Calculated properties

Compound & Space group & Theory & Remark & Calculated band gap [eV] \\
\hline
melilite-type Nd$_{2}$Be$_{2}$SiO$_{7}$ & - & DD-r2SCANH & 4f levels left out & 8.1 \\
RbAuSe & Cmcm & PBEsol & - & 1.7 \\
ordered Cs$_{0.5}$K$_{0.5}$ZnP & P$\bar{3}$m1 & evGW@r2SCAN & - & 1.7 \\
PrAs$_{2}$ & P2$_{1}$/c & HSE06 & 4f levels left out & 0.3 \\